Within optPBE-vdW, Ni₄Sn₃Sb (C2/c) (remark: doubtful: it includes the strain energy of another functional's geometry) is found to have an energy per atom referenced to the Pmm2 atomic arrangement of -0.545 meV/atom.